Simulation summary

## Cs3Ge2Br4Cl3 (No. 44)
hybrid DFT (HSE06) results
theoretical band gap: 1.75 eV

## Ba2YCr3O7 (Pmmm)
r²SCAN+U results
EFG tensor eigenvalue V_zz for Ba: -11.2 ×10²¹ V/m²
Ba quadrupolar asymmetry parameter η_Q: 0.72
absolute value of eQV_zz/h at the barium nucleus: 63.9 MHz
highest Ba NQR frequency: 34.6 MHz
EFG tensor eigenvalue V_zz for Y: -1.61 ×10²¹ V/m²
Y quadrupolar asymmetry parameter η_Q: 0.15

## CaZrO3 (R-3c)
hybrid DFT (HSE06) results
theoretical band gap: 5.53 eV

## strontium metatantalate (No. 123), valence-band holes
HSE06+SOC results
peak relaxation-time-normalized power factor at 300 K: 25 ×10¹⁰ W/(m K² s)
peak relaxation-time-normalized power factor at 600 K: 51 ×10¹⁰ W/(m K² s)
peak relaxation-time-normalized power factor at 900 K: 69 ×10¹⁰ W/(m K² s)

## Co2Ta9S6 (P-62m)
DFT (r2SCAN) results
absolute value of the spin moment μ_S at the Co site (SOC included): 0.75 Bohr magnetons

## Ba6IrPt (No. 148), (10-10) slab, 11.0 Å slab
hybrid DFT (HSE06) results
theoretical band gap: 0.00 eV

## Cs2TiBr4Cl2 (No. 12)
r²SCAN+rVV10 results
effective mass of holes in the b direction: 0.98 m_e
hole mass parallel to the c-axis: 4.4 m_e

## SmCuTeS (No. 61)
hybrid DFT (HSE06) results
remark: 4f levels left out
theoretical E_g^dir: 0.70 eV

## Hf3ZrN2 (No. 12)
DFT (r2SCAN) results
compression modulus: 179 GPa

## CaAl2I8 (No. 12)
r²SCAN+rVV10 results
elastic shear modulus: 4.6 GPa
modulus of elasticity in tension: 11.7 GPa
Poisson's coefficient ν: 0.28
mass per unit volume: 4.01 g/cm³
bulk modulus B: 8.2 GPa
elastic anisotropy (universal index): 1.7

## Ag3Sn5 (No. 8)
hybrid DFT (HSE06) results
theoretical band gap: 0.00 eV

## Sc3Mg (No. 194)
DFT (r2SCAN) results
lightness in the CIE L*a*b* color space: 77
CIE a*: -4
CIE 1976 b* coordinate: 0.00
chroma (C*_ab): 4

## HgPuO4 (P21/c)
r²SCAN+U results
mean atomic volume: 16.6 Å^3/atom

## La2Ir2Sn (No. 15)
DFT (r2SCAN) results
EFG tensor eigenvalue V_zz for La: -11.1 ×10²¹ V/m²
La quadrupolar asymmetry parameter η_Q: 0.99
absolute value of eQV_zz/h at the lanthanum nucleus: 55.2 MHz
highest La NQR frequency: 10.6 MHz
EFG tensor eigenvalue V_zz for Sn: 5.51 ×10²¹ V/m²
Sn quadrupolar asymmetry parameter η_Q: 0.34

## (As0.875Ni0.125)2Se3 (No. 14), randomly mixed alloy
r²SCAN+rVV10 results
enthalpy of mixing: 60.5 meV per atom
interaction parameter of mixing Ω_mix: 1.382 eV per shared site
net spin magnetic moment per atom: 0.05 μB per atom
mass per unit volume: 5.08 g/cm³
unit-cell volume increase over the Vegard value: -0.4 %

## RaBiPtO6 (No. 149)
DFT (r2SCAN) results
mean Bader charge on radium atoms: 1.75 e
mean Bader charge on bismuth atoms: 2.49 e
mean Bader charge on platinum atoms: 1.85 e
mean Bader charge on oxygen atoms: -1.02 e